SnAu2BaSe3S (No. 1); r²SCAN and r²SCAN+rVV10 (remark: signs depend on the cell's orientation); electro-optic tensor element r11 -5.55 pm/V; electro-optic tensor element r13 -3.12 pm/V; electro-optic tensor element r22 -2.91 pm/V; electro-optic tensor element r43 2.32 pm/V; electro-optic tensor element r32 1.97 pm/V; electro-optic tensor element r31 1.67 pm/V